Computed values

Crystal	Symmetry	Theory	Result
CdMg3Te4	Pmm2	PBEsol+D3(BJ)	volume of the conventional unit cell 258.5 Å³; number of formula units Z 1
NaCl-type gallium telluride	-	PBEsol+SOC	volume of the conventional unit cell 196.1 Å³; number of formula units Z 4; volume per atom 24.51 Å³